Cl(i) in B-tantala was studied in HSE06, where its transition level above valence band (+1/-1) equals 2.77 eV and its transition level below conduction band (+1/-1) equals 1.93 eV.